First-principles data

Formula; Symmetry; Case; Theory; Result
ordered PdIn0.2Al0.8; P4/mmm, no. 123; -; r²SCAN; "wavelength (dip in reflectance) 550 nm; reflectance (dip in reflectance) 33 %"
red lead (Pb3O4); -; (110) slab, Pb termination above O, from the bulk band edges; r²SCAN; surface ionization energy 5.01 eV
Y6Ge2As3Se; C2/m, no. 12; -; r²SCAN; "unscreened plasma energy of free electrons 2.53 eV; least unscreened plasma energy over polarisations 1.99 eV; lowest plasmon 16.00 eV; sunlight absorbed by an opaque piece 61 %; daylight through a 10 nm film 48 %; width of hyperbolic range 0.00 eV"
GaPt4Mg3; I4/mmm, no. 139; -; r²SCAN; "absorption of a small sphere in water (400 to 700 nm) 18 μm²/μm³; absorption of a small sphere in water (700 to 1350 nm) 5.5 μm²/μm³"
RhWNb4; P2/m, no. 10; -; r²SCAN; "mean Bader basin volume (Nb) 15.4 Å³; mean Bader basin volume (W) 19.6 Å³; mean Bader basin volume (Rh) 19.8 Å³"
CrHCl4; C2/c, no. 15; -; r2SCAN+U+rVV10 shifted to the HSE06 gap; "refractive index at long wavelengths 1.83; electronic permittivity 3.35; refractive index at 589 nm 1.88; birefringence at long wavelengths 0.135; birefringence at 589 nm 0.141; Abbe number 23"
HgRbCsTe; F-43m, no. 216; neutral Te-on-Hg antisite, 32-atom cell, from the pure elements; r²SCAN; defect formation energy 0.82 eV
zinc-blende BeSe; F-43m; -; PBEsol on HSE06 bands with spin–orbit coupling; "electron mobility at 300 K (mean over directions) 534.0 cm²/(V s); hole mobility at 300 K (mean over directions) 267.2 cm²/(V s)"